DFT results

Within r2SCAN, perovskite LiNiH<sub>3</sub> is found to have a mass density of 3.43 g/cc, a decomposition energy (negative if stable) of -21 meV atom⁻¹, a cohesive energy of the solid of 2.93 eV per atom and a total density of states (TDOS) at E<sub>F</sub> of 0.14 per eV per atom.

NbGa<sub>2</sub> in Cmmm, no. 65 was studied in r2SCAN, where its mass density equals 7.98 g/cc, its cohesive energy of the solid equals 4.36 eV per atom and its total density of states (TDOS) at E<sub>F</sub> equals 0.339 per eV per atom.

CaCu<sub>3</sub>Zn<sub>2</sub> in Cmmm, no. 65 was studied in PBEsol, where its mass density equals 6.52 g/cc and its total density of states (TDOS) at E<sub>F</sub> equals 0.45 per eV per atom.

Within r2SCAN, W<sub>8</sub>Os<sub>2</sub>C<sub>7</sub> in R-3m, no. 166 is found to have a mass density of 16.90 g/cc, a cohesive energy of the solid of 7.91 eV per atom and a total density of states (TDOS) at E<sub>F</sub> of 0.298 per eV per atom.

Within r2SCAN, TiCrAs in P4/nmm, no. 129 is found to have a mass density of 6.47 g/cc, a cohesive energy of the solid of 4.33 eV per atom and a total density of states (TDOS) at E<sub>F</sub> of 0.597 per eV per atom.

Within r2SCAN, FeCoP in Pnma, no. 62 is found to have a mass density of 7.50 g/cc, a decomposition energy (negative if stable) of -30 meV atom⁻¹, a cohesive energy of the solid of 4.69 eV per atom and a total density of states (TDOS) at E<sub>F</sub> of 0.25 per eV per atom.

SmZn<sub>3</sub> in Cmcm, no. 63 was studied in PBE, where its mass density equals 7.32 g/cc, its decomposition energy (negative if stable) equals 36 meV atom⁻¹ and its total density of states (TDOS) at E<sub>F</sub> equals 0.56 per eV per atom.

Within r2SCAN, CeMgPt in P-62m is found to have a mass density of 8.79 g/cc, a cohesive energy of the solid of 4.70 eV per atom and a total density of states (TDOS) at E<sub>F</sub> of 1.22 per eV per atom.

K<sub>6</sub>MnTe<sub>4</sub> in P6<sub>3</sub>mc, no. 186 was studied in r2SCAN+rVV10, where its mass density equals 3.11 g/cc, its decomposition energy (negative if stable) equals -14 meV atom⁻¹ and its cohesive energy of the solid equals 2.89 eV per atom.

Within r2SCAN, NpAl<sub>4</sub> in Imma, no. 74 is found to have a mass density of 6.02 g/cc and a cohesive energy of the solid of 4.05 eV per atom. When it is measured, the density is 6.037 g/cm³ (X-ray density).

Sc<sub>2</sub>ReC<sub>3</sub> in P6<sub>3</sub>/mmc, no. 194 was studied in r2SCAN, where its mass density equals 7.63 g/cc, its decomposition energy (negative if stable) equals 224 meV atom⁻¹, its cohesive energy of the solid equals 6.76 eV per atom and its total density of states (TDOS) at E<sub>F</sub> equals 0.33 per eV per atom.

RbCr<sub>2</sub>AsSe<sub>2</sub> in P-6m2, no. 187 was studied in r2SCAN+rVV10, where its mass density equals 5.36 g/cc, its decomposition energy (negative if stable) equals 19 meV atom⁻¹ and its cohesive energy of the solid equals 3.65 eV per atom.